Simulation summary

HSE run on beta-WB (space group Cmcm), W 4f7/2 core level finished: binding energy EB (EF = 0) = 31.71 eV
r²SCAN run on Ca1 Ga3 Rh2 (space group No. 63), Ga 2p, reference: gallium, in space group 64 finished: binding energy EB (EF = 0) = 1116.15 eV, core-level binding energy shift = -0.25 eV, core-level shift in the initial-state approximation = -0.32 eV, final-state part of the XPS binding energy shift = 0.07 eV